Compound, Space group, Method, Result
anti-CdI2-type dititanium oxide, #164, DFT-HSE06, energy of formation -1.90 eV/atom
double perovskite In2MnNiO6, -, DFT-HSE06, electronic permittivity 5.72; refractive index 2.39; birefringence 0.057; reflectance below the gap 0.168; electronic polarisability 15.2 Å³ per formula unit